At the r2SCAN meta-GGA level, orthorhombic Y₃Pd₃ZnCd₂ [Amm2] shows a cell volume of 377.0 Å³, a number of atoms in the cell of 18 and a volume per atom of 20.95 Å³.
According to r2SCAN+rVV10, W2As4Te3Se [Pm] has a unit-cell volume (10 atoms) of 249.0 Å³.
At the PET-OMAD-S (machine-learned potential) level, tetragonal HgAs₂ [I4₁22] shows a conventional cell volume of 304.3 Å³ and a number of formula units Z of 4.
According to r2SCAN+rVV10, Tl4S3 [P21/c] has a volume of the conventional unit cell (Z = 4) of 776.4 Å³.
At the DFT-LDA level, ZrAl2 [Fd-3m] shows a unit cell volume of 405.8 Å³, a number of atoms in the cell of 24 and a volume per atom of 16.91 Å³.
At the r2SCAN+rVV10 level, Zn2(SeO3)Cl2 [Pccn] shows a unit cell volume of 1155 Å³ and a number of atoms in the cell of 64.
At the GGA-PBEsol level, orthorhombic MgCdZn₂O₄ [Amm2] shows a volume of the conventional unit cell (16 atoms) of 214.4 Å³.
At the PET-OMAD-S (machine-learned potential) level, tetragonal LuScP₂O₈ [I4̄m2] shows a conventional cell volume (Z = 2) of 264.0 Å³ and a volume per atom of 11.00 Å³.